Computed values

formula	space group	theory	C_V at 50 K [J/(mol K)]	C_V at 100 K [J/(mol K)]	C_V at 200 K [J/(mol K)]	C_V at 298 K [J/(mol K)]	C_V at 600 K [J/(mol K)]	C_V at 1000 K [J/(mol K)]
Ti4Cu2O	Fd-3m	r²SCAN	21.7	77.0	133.7	153.3	168.7	172.2
NaGeNbO5	P21/c, No. 14	r²SCAN	24.0	66.4	120.8	149.6	182.4	192.8
CrGaS3	C2/c, No. 15	r²SCAN	20.5	55.5	95.5	109.5	120.5	123.0
PtDyAs	P63/mmc, No. 194	r²SCAN	36.0	57.6	69.3	72.3	74.1	74.7